{"formula": "KLa₁₂Sn₂VO₂₄", "sg": "R3, no. 146", "xc": "r²SCAN", "cell volume V (hexagonal axes, 120 atoms) [Å³]": 2084}